Calculated properties

PET-MAD-S 1.6+D3(BJ) (machine-learned potential) gives ZrSnSSe<sub>3</sub> (space group P3m1) (at p = 1 GPa) a cell volume per atom of 24.5 Å^3/atom.
r2SCAN gives Pr<sub>2</sub>Cu<sub>7</sub>Al<sub>3</sub> (space group P2/m) a cell volume per atom of 16.2 Å^3/atom.
r2SCAN predicts that Sc<sub>6</sub>RuTe<sub>2</sub> (space group P-62m) has a cell volume per atom of 22.1 Å^3/atom.
WC gives Ti<sub>3</sub>V<sub>2</sub>Al (space group Cmmm) a cell volume per atom of 15.1 Å^3/atom.